indium(III) selenide (In2Se3) in R3m by HSE06+D3 => total magnetic moment per formula unit 0.00 μB
sodium dititanate (Na2Ti2O5) in Fdd2 by r2SCAN+U => magnetic moment per formula unit 0.00 μB
Hf2Ti3Ge4 in P21/c by r2SCAN+rVV10 => magnetic moment 0.00 μB per formula unit
Co2MnNi6 in C2/m by HSE06 (remark: another spin order may be lower) => magnetic moment 12.8 μB/formula unit